B2 Co1 Fe2 in No. 127 by DFT-r2SCAN → calculated bandgap 0.00 eV
Hg2 Mg1 S8 Zn5 in No. 156 by DFT-r2SCAN → wavenumber of the lowest-lying optical phonon at the Brillouin zone centre (negative if imaginary) 19.82 1/cm, lattice thermal conductivity at room temperature, averaged over x, y and z 2.838 W/(m K), κph(300 K) perpendicular to the c axis 3.733 W/(m K), lattice contribution to the c-axis thermal conductivity at room temperature 1.049 W/(m K), orientation-averaged phonon thermal conductivity at room temperature for isotopically pure material 2.947 W/(m K)
Cu2 La2 O2 S1 Se1 in No. 99 by DFT-r2SCAN → average La Bader charge 2.04 e, average Cu Bader charge 0.39 e, average O Bader charge -1.34 e, average Se Bader charge -1.06 e, average S Bader charge -1.12 e
In3 Mg1 Sr1 in No. 119, neutral vacancy on the In sublattice (V(In)), Wyckoff position 4e at (0, 0, 0.39), In-rich limit by DFT-r2SCAN → ΔEf 1.04 eV
ordered Cd0.5Zn0.5Te in No. 123 by N12 → near-Fermi-level density of states (DOS, window half-width ≈ 0.2 eV) 0.501 states/eV per atom, avg. Fermi velocity vF 5.009 10⁵ m/s, GH 19.47 GPa, isotropic Young's modulus in the Voigt–Reuss–Hill (VRH) scheme 51.91 GPa, C11 77.74 GPa, C12 45.26 GPa
wurtzstannite CZGeS, Cu-on-Zn antisite (Cu(Zn)) by r²SCAN with HSE06 band edges → number of unpaired electrons in the 0 charge state 1, number of unpaired electrons in the -1 charge state 0.00
hexagonal gallium mononitride, (10-10) facet by DFT-r2SCAN → surface ionization potential 5.86 eV [experiment: GaN (P63mc): surface ionisation energy = 7.5 eV (p-type; sum of electron affinity and band gap)]
paraelectric SbSI in Pnma by r²SCAN+rVV10 → stiffness matrix element C44 22.3 GPa, stiffness matrix element C55 6.1 GPa, stiffness matrix element C66 9.1 GPa
ordered Sn0.25Ge0.75 in No. 160, biaxial ε∥ = +0.5%, (0001) plane by GFN1-xTB (tight binding) → E(ε) − E(0) 0.459 meV/atom, mean in-plane stress σ∥ (positive = tensile) 0.567 GPa
Ac4 O4 Se4 Ti1 in No. 12 by DFT-r2SCAN → ⟨V_Bader⟩(Ac) 23.3 Å^3, ⟨V_Bader⟩(Ti) 9.1 Å^3, ⟨V_Bader⟩(O) 13.7 Å^3, ⟨V_Bader⟩(Se) 37.6 Å^3
Al2 Mg1 N4 Si1 in No. 36 by DFT-r2SCAN → heat of formation -1.45 eV per atom
3R-lithium titanium disulfide in No. 166, neutral vacancy on the Ti sublattice (V(Ti)), 52-atom host supercell, chemical potentials taken from the elemental phases by DFT-HSE06 (remark: doubtful: it includes the strain energy of another functional's geometry) → ΔEf 2.37 eV
K1 Rh1 Te2 in No. 164 by r²SCAN+rVV10 → energy spacing of the two uppermost valence bands 0.00 eV
Ag1 Bi1 Cl6 Sr1 in No. 163 by r²SCAN+rVV10 → Ag 4d orbital occupancy per atom 9.9, occupied Ag 4d band center relative to the valence band maximum -1.52 eV, Bi 6s orbital occupancy per atom 2.0, occupied Bi 6s band center relative to the valence band maximum -9.45 eV, Bi 6p orbital occupancy per atom 1.8, Cl 3p orbital occupancy per atom 5.6
Fr1 I2 K1 in No. 166, biaxial ε∥ = -1.5%, (0001) plane by DFT-PBEsol → wavenumber of the lowest-lying optical phonon at the Brillouin zone centre (negative if imaginary) 46.09 1/cm, average electronic part of the relative permittivity 3.020, mean long-wavelength refractive index 1.738, signed birefringence (nε − nω) 0.023
neptunium(IV) fluoride (NpF4) in No. 15 by r²SCAN shifted to the HSE06 gap → principal refractive index at 589 nm (55° from a) 1.61, RI at 589 nm (19° from the c axis) 1.65, refractive index for 589 nm light polarised parallel to the b-axis 1.66
La4PdAl in P21/m by DFT-r2SCAN → atomic volume 29.5 Å³ per atom
CuInSe2 (110) [I-42d]/InP (110) [F-43m] heterostructure by DFT-HSE06 → valence-band edge of CuInSe2 above that of InP 0.26 eV
elpasolite Cs2NaTmBr6 by r²SCAN+rVV10 → me* (DOS) 3.5 mₑ, effective conduction band density of states (300 K) 1.6e+20 per cm³, splitting between the lowest and second-lowest conduction bands 0.00 eV, hole effective mass mh* 1.8 mₑ, effective hole mass for density of states calculations 6.8 mₑ, hole effective density of states (Nv) at room temperature 4.5e+20 per cm³
Au1 Ba1 Ga2 Ni1 in No. 129 by DFT-r2SCAN → reflectivity for light of wavelength 450 nm 51 %, reflectivity for light of wavelength 550 nm 58 %, reflectivity for light of wavelength 633 nm 64 %, reflectivity for light of wavelength 650 nm 66 %
LiPb2BrCl4 in C2/m by r²SCAN+rVV10 → calculated bandgap 3.55 eV
Bi2 K3 Pm1 Se6 in No. 12 by r²SCAN+rVV10 → hole effective mass along [100] 0.65 mₑ, hole mass along the b-axis 0.65 mₑ
1T-zirconium disulphide, calculated at 300 K by r²SCAN+rVV10 → lattice contribution to the thermal conductivity 12 W/(m K), isotopically pure κph 13 W/(m K), lattice thermal conductivity at a grain size of 100 nm 6.3 W/(m K), lattice heat diffusivity 7.6 mm²/s, ρc_v 1.63 MJ/(m³ K), anharmonic phonon linewidth as a percentage of phonon frequency (weighted by heat capacity) 3.8 [experiment: thermal conductivity = 2.22 W/(m K)]
L12 LaPd3 in Pm-3m by DFT-r2SCAN → ρ_calc 10.24 g/cm³, mean NN distance 2.972 Å, lattice parameter a 4.203 Å, mean bond length between the La site and its 12 nearest neighbours 2.972 Å [experiment: a = 4.233 Å (ordered Cu3Au type)]
Cl1 S1 V1 in No. 9 by DFT-HSE06 → calculated direct band gap 1.69 eV
Al1 Ga1 Se4 Zn1 in No. 82, electron transport by HSE06 with spin–orbit coupling → thermoelectric power at room temperature and a carrier density of 1e+18 cm⁻³ -285 μV/K, thermoelectric power at room temperature and a carrier density of 1e+19 cm⁻³ -115 μV/K, thermoelectric power at room temperature and a carrier density of 1e+20 cm⁻³ -47 μV/K
Hf1 Mn3 in No. 107 by DFT-r2SCAN → heat of formation 0.07 eV per atom
P6222 NbSi2(10-11) on R-3m KLuS2(0001) by r²SCAN+rVV10 → shortest distance across the interface 3.22 Å, interface dipole 2.80 eV
Cu2 Fe3 Nb1 O24 P6 in No. 1 by r²SCAN+U → first-order pressure coefficient of the electronic gap 13.9 meV/GPa, calculated slope of Eg versus the natural logarithm of volume -1.65 eV, log-log slope of magnetic moment versus volume 0.01, bulk modulus 119 GPa
Co1 O4 Zn2 in No. 91, calculated at 300 K by r²SCAN+U → percentage ratio of third-order to harmonic forces under classical thermal sampling 16, percent of heat-carrying phonon scattering due to four-phonon processes 5, percentage of κ_lat carried by phonon coherences 4
In5 Rh2 in No. 12 by DFT-r2SCAN → stiffness matrix element C46 4.3 GPa
Mo1 Nb2 Ta1 in No. 12 by DFT-PBEsol → wavenumber of the lowest-lying optical phonon at the Brillouin zone centre (negative if imaginary) 135.8 1/cm, λep 0.744, electron MFP at room temperature 5.249 nm